compound	symmetry	case	method	result
K2NiPdF6	No. 123	-	HSE	magnetic moment per atom 0.0 Bohr magnetons per atom
NaSrN	No. 129	-	PBEsol, harmonic	PBEsol frequency of the lowest zone-center optical mode (imaginary given as negative) -14 cm-1; highest zone-centre vibrational frequency in PBEsol neglecting LO–TO splitting 361 cm-1; PBEsol-calculated frequency of the lowest-lying cell-doubling phonon (negative for an unstable mode) -30 cm-1; most negative imaginary-mode wavenumber calculated with the PBEsol functional (0 if none) -30 cm-1; maximum lattice vibrational frequency at the PBEsol level 410 cm-1
Mg6IrGe2H6	No. 139	-	r²SCAN	enthalpy of formation -0.3 eV per atom
L12 LaPd3	-	-2.4% equibiaxial strain in (001)	r²SCAN	ab-plane ρ × λ 19.06 10⁻¹⁶ Ω m²; ρλ along the c-axis 18.14 10⁻¹⁶ Ω m²; strain energy Es 11.22 meV/atom; avg. in-plane stress (+ = tension) -4.470 GPa
Al4P3As	R3m	-	GGA-PBE	electron effective mass 0.34 m₀
marcasite osmium dinitride	-	-	r²SCAN	volume 9 Å³/atom
TlScTe2	No. 194	-	r²SCAN	magnetic moment per atom 0.0 Bohr magnetons per atom
OsO2	P42/mnm	-4.5% biaxial strain in the (110) plane	GGA-PBE	electronic density of states near the Fermi level (within about 0.2 eV) 0.661 states/eV per atom; strain energy Es 116.5 meV/atom; avg. in-plane stress (+ = tension) -40.22 GPa
Cu3PS4	I-42m	-	HSE	calculated Eg 2.4 eV
Zr3I2Br4	No. 8	-	r²SCAN	largest principal effective mass of holes 18.79 m₀; valence-band DOS effective mass 1.81 m₀; VB1–VB2 splitting at the VBM 0.03 eV; smallest energy separation to the next band among states near the valence band maximum 0.00 eV
rhombohedral germanium selenide	-	2D sheet, layer count 1	rev-vdW-DF2	cleaving energy 0.5 J/m2
Ra2AcSbO6	C2/m	-	HSE	enthalpy of formation -2.6 eV per atom